- Cu₂CdSnO₄ in I4mm: SevenNet-0 (machine-learned potential) unit cell volume 201.7 Å³, number of atoms in the cell 16
- Cu2NiBr8 in P-1: r²SCAN+U+rVV10 cell volume (Z = 1) 292.2 Å³
- Ni2Pt2Al in C2/m: PBEsol conventional cell volume (Z = 2) 128.7 Å³
- HfPd₂In in P4/mmm: LDA unit cell volume (Z = 1) 69.00 Å³
- CsCl-type TiPd: r²SCAN unit cell volume 31.50 Å³, number of atoms in the cell 2
- BiCu3S3 in P212121: r²SCAN cell volume V (28 atoms) 537.6 Å³
- Fr₂NaPuI₆ in Fm3̄m: r²SCAN+U cell volume (40 atoms) 1920 Å³
- AlAs (aluminium arsenide): r²SCAN+D3(BJ) unit cell volume 181.2 Å³, number of atoms in the cell 8, volume per atom 22.64 Å³
- PtPb₂ in I4/mcm: r²SCAN+rVV10 cell volume V 280.6 Å³, number of formula units Z 4
- In3TaS4 in I-43m: r²SCAN cell volume 446.1 Å³, number of atoms in the cell 16, volume per atom 27.88 Å³
- NbPd₄ in I4/m: PET-OMat-S (machine-learned potential) unit cell volume (10 atoms) 156.4 Å³, volume per atom 15.64 Å³
- CdSe in Fm-3m: AM05 cell volume V (8 atoms) 180.0 Å³
- CuMn₂F₉ in P3̄m1: r²SCAN+U unit cell volume 163.3 Å³, number of atoms in the cell 12
- BaPbBO₃Br in P3: SevenNet-0 (machine-learned potential) cell volume V 167.4 Å³, number of formula units Z 1, volume per atom 23.92 Å³
- Mn₄VN₅ in P6₃/mmc: r²SCAN cell volume V (Z = 2) 180.8 Å³, volume per atom 9.040 Å³
- Fe₄GeO₈ in R3m: r²SCAN conventional cell volume (hexagonal axes, 39 atoms) 420.4 Å³
- zircon-type gadolinium orthovanadate: r²SCAN+rVV10 cell volume V (24 atoms) 326.9 Å³
- Al₄SnSiSe₂ in I4̄: r²SCAN unit cell volume (16 atoms) 402.0 Å³
- cubic perovskite SrTaO₃: MACE-MPA-0 (machine-learned potential) cell volume (Z = 1) 66.98 Å³
- Mn₈N in Fm3̄m: r²SCAN unit cell volume 494.2 Å³, number of atoms in the cell 36
- BiScO₃ (bismuth scandium oxide) in R3c: SevenNet-l3i5 (machine-learned potential) unit cell volume (hexagonal axes, Z = 6) 420.6 Å³
- Na₃LaO₃ in P3̄1m: r²SCAN volume of the unit cell (Z = 4) 437.4 Å³
- Rb₃TcO₄ in I4̄2m: HSE06 unit cell volume (Z = 2) 346.5 Å³
- K₃Cr₄F₁₂ in P1: r²SCAN+U volume of the unit cell (19 atoms) 271.9 Å³
- D019 Fe3Ge in P63/mmc: r²SCAN cell volume V (8 atoms) 98.16 Å³
- BaCdAsF in P4/nmm: PBEsol volume of the conventional unit cell 181.9 Å³, number of atoms in the cell 8, volume per atom 22.73 Å³
- InBi (indium monobismuthide) in Fm3̄m: CHGNet 0.3.0 (machine-learned potential) unit cell volume 262.9 Å³, number of atoms in the cell 8, volume per atom 32.86 Å³
- ScSb₃Te₆ in C2/m: r²SCAN+rVV10 cell volume (Z = 4) 1297 Å³
- Hg2PoS in I-42d: r²SCAN+rVV10 unit cell volume (16 atoms) 499.4 Å³
- Ca₁₂Fe₈Zr₇TiSi₄O₄₈ in P1̄: r²SCAN+U unit-cell volume (80 atoms) 997.6 Å³
- Ni3SnO5 in Pc: r²SCAN+U+rVV10 volume of the unit cell (Z = 4) 368.3 Å³, volume per atom 10.23 Å³
- NaIn₃P₂S₂ in P4̄m2: r²SCAN+D3(BJ) unit cell volume (8 atoms) 207.3 Å³, volume per atom 25.91 Å³